Calculated properties

Task: estimate the HSE06 hybrid DFT result for Mg4BeCdTe6 (space group Cm, #8) (remark: doubtful: it includes the strain energy of another functional's geometry).
Answer: E_mix (ref. Be5CdTe6 and Mg5CdTe6, both P31m) 16.01 meV/atom